Calculated properties

With derived from AMSET without the carriers' screening of phonons (r2SCAN's bands fitted to HSE06's, with spin-orbit coupling), and from the phonons' Boltzmann equation (r2SCAN+rVV10), we obtain for rhombohedral ScSiSe3 (R-3) (temperature: 300) an n-type zT_max at 600 K with κ_lat extrapolated from 300 K of 0.2.

Calculations on tetragonal BeGeSb2 (I-42d) with derived from AMSET without the carriers' screening of phonons (r2SCAN's bands fitted to HSE06's, with spin-orbit coupling), and from the phonons' Boltzmann equation (r2SCAN+rVV10) yield an n-type zT_max at 600 K with κ_lat extrapolated from 300 K of 0.2.